r2SCAN+rVV10 with HSE06 band edges gives PbSe(111) (Fm-3m)/SrH$_{2}$(001) (Pnma) a valence band offset of PbSe with respect to SrH$_{2}$ of 1.88 eV.

hybrid DFT (HSE06) gives Ac$_{2}$S$_{2}$Te (space group P-3m1, #164) a calculated band gap of 3.1 eV.

HSE06+SOC predicts that electrons in calcium stannate (space group Pnma, #62) has a Seebeck coefficient at 300 K and a carrier concentration of 1e+18 cm⁻³ of -372 μV K⁻¹, a Seebeck coefficient at 300 K and a carrier concentration of 1e+19 cm⁻³ of -185 μV K⁻¹ and a Seebeck coefficient at 300 K and a carrier concentration of 1e+20 cm⁻³ of -55 μV K⁻¹.

DFT (r2SCAN) predicts that CsCl-type ruthenium monosilicide (at 300 kelvin) has a 50% thermal conductivity accumulation frequency at 100 nm grain size of 169 cm-1 and a 90% thermal conductivity accumulation frequency at 100 nm grain size of 253 cm-1.

r2SCAN+U predicts that CrFeLaCaO$_{6}$ (space group Pc, #7) has a formation energy from the elements of -2.7 eV atom⁻¹.

PET-OMAD-S (machine-learned potential) gives SnMo$_{2}$C (space group R3m, #160) (remark: without LO-TO splitting) a highest Γ-point phonon frequency of 615 cm-1.

MS-B86bl gives VYB$_{4}$ (space group P6/mmm, #191) a mean atomic volume of 10 Å3/atom.

r2SCAN with HSE06 band edges predicts that Ni on Sc's site in Sr2ScGaO5 (space group Ima2) has an emission FWHM at 300 K for electron capture in charge state 0 of 0.70 eV.

DFT-LDA predicts that a $\mathrm{Ge_{N}}$ center (6-fold site) in HfZnN$_{2}$ (space group P3m1, #156) (1/18 substitution) (remark: doubtful) has a calculated energy gap between occupied and unoccupied states of 0.025 eV.

DFT (r2SCAN) predicts that HfZrC2 (space group P4/mmm) (at 600 K) (remark: metallic, and in good metals electrons carry most of the heat; by r2SCAN, their part is 44 W/(m K) at 300 K; the lattice part leaves out scattering by electrons, so may be too high) has a lattice thermal conductivity (k$_{L}$) of 18 W m⁻¹ K⁻¹, an isotopically pure lattice thermal conductivity of 20 W m⁻¹ K⁻¹, a lattice thermal conductivity including grain-boundary scattering (100 nm grains) of 13 W m⁻¹ K⁻¹, a phononic thermal diffusivity of 6.1 mm²/s, an isochoric volumetric heat capacity of 3.00 MJ/(m³ K) and a heat-capacity-weighted anharmonic phonon linewidth as a percentage of frequency of 1.4.

hybrid DFT (HSE06) gives SnMgP$_{2}$ (space group I-42d, #122) a calculated band gap of 2.1 eV.

r2SCAN+D3(BJ) predicts that GeCl$_{3}$ (space group R-3, #148) has an electron effective mass of 1.60 m₀.

DFT (r2SCAN) gives Cu$_{5}$Ir$_{5}$La$_{2}$ (space group Pmmm, #47) an average net Bader charge per La atom of 1.67 e, an average net Bader charge per Ir atom of -0.71 e and an average net Bader charge per Cu atom of 0.04 e.

r2SCAN+rVV10 gives an AgAlSe$_{2}$(110) (I-42d)/MgGeP$_{2}$(110) (I-42d) stack a W$_{sep}$ of 1.45 J m-2, a shortest cross-interface distance d$_{min}$ of 2.32 Å and an interface dipole potential step of 0.23 eV.

r2SCAN with HSE06 band edges predicts that a $\mathrm{Li_{Zn}}$ center in double perovskite strontium zinc tungstate (space group P2$_{1}$/c, #14) (at the defect's most favorable μ limit) (remark: The perfect crystal gains by a distortion that a defect or a carrier set off in another calculation, so it is probably unstable at 0 K, and these numbers are for the undistorted form) has a defect formation energy at mid-gap of -0.40 eV.

r2SCAN+U gives langbeinite-type Mo$_{3}$Ni$_{2}$Cs$_{2}$O$_{12}$ a formation energy from the elements of -1.9 eV atom⁻¹.

DFT (r2SCAN) predicts that AgCu$_{3}$ (space group C2/m, #12) has a reflectance at a wavelength of 450 nm of 59 %, a reflectance at a wavelength of 550 nm of 67 %, a reflectance at a wavelength of 633 nm of 75 % and a reflectance at a wavelength of 650 nm of 77 %.

DFT (r2SCAN) gives a film of Ti$_{5}$Si$_{3}$ on Si(110), with interfacial Sc an interfacial energy of 0.07 J m-2.

r2SCAN+rVV10 gives MnK$_{2}$S$_{2}$ (space group Ibam, #72) a formation energy from the elements of -1.4 eV atom⁻¹.

r2SCAN+U predicts that Al$_{4}$CoB$_{2}$O$_{10}$ (space group P2$_{1}$/c, #14) has a magnetic polarization J of 0.25 T.

r2SCAN+rVV10 predicts that Ba$_{4}$SiP$_{4}$ (space group P4$_{2}$/nmc, #137) has a bulk modulus of 44 GPa.

r2SCAN+U gives Ba$_{7}$MnB$_{6}$O$_{18}$ (space group R-3, #148) a magnitude of the B quadrupole coupling constant of 2.50 MHz and a highest NQR transition frequency for B of 1.28 MHz.

DFT (r2SCAN) gives Ir$_{12}$RhCo$_{3}$ (space group P4/mmm, #123) an avg. Bader vol. (Co) of 9.3 Å^3, an avg. Bader vol. (Rh) of 12.5 Å^3 and an avg. Bader vol. (Ir) of 14.9 Å^3.

mBEEF predicts that In2Sc3N5 (space group C2/m) has a mean atomic volume of 12 Å3/atom.

DFT (r2SCAN) gives PdRh$_{5}$Zr$_{6}$ (space group Immm, #71) a ρλ product along the least favorable axis of 13.4 ×10⁻¹⁶ Ω m².

r2SCAN+rVV10+SOC predicts that the (0 0 1) surface of CdTl$_{2}$GeSe$_{4}$ (space group I-42m, #121) (16.7 Å thick) has a surface energy γ of 0.9 J m-2.

DFT (r2SCAN) gives CoNi7Si2Ge2 (space group Pm) (+2% biaxial strain in the (010) plane) a first-shell Ge bond distance (max.) of 2.881 Å and a lattice strain Δd/d$_{0}$ of the (010) planes of -2.039 %.

MACE-MPA-0 (machine-learned potential) predicts that Ga$_{4}$SrBaO$_{8}$ (space group P-31m, #162) has an elastic stiffness c44 of 37.59 GPa, a maximum zone-centre vibrational frequency of the computational cell of 783.6 cm-1, a Voigt-Reuss-Hill Poisson ratio ν$_{VRH}$ of 0.320, a polycrystalline longitudinal sound velocity of 5.219 km/s, a polycrystalline transverse sound velocity of 2.686 km/s and an elastic Debye temperature θ$_{D}$ of 361.8 K.

DFT (r2SCAN) predicts that Zn$_{3}$Au$_{2}$CuLa$_{3}$Mg$_{3}$ (space group Imm2, #44) has a mean nearest-neighbour (NN) distance of gold for a coordination number of 8 of 3.070 Å.

r2SCAN+U gives MoTaMg$_{2}$O$_{6}$ (space group P2$_{1}$/m, #11) a formation energy from the elements of -2.8 eV atom⁻¹.

DFT (PBEsol) predicts that Ca$_{6}$Si$_{2}$O (space group P2$_{1}$/c, #14) has a calculated energy gap between occupied and unoccupied states of 0.172 eV.

r2SCAN+rVV10 predicts that a Nb$_{2}$C(100) (Pnma)/SiO$_{2}$(10-10) (P3$_{2}$21) stack has a shortest film–substrate distance of 1.81 Å.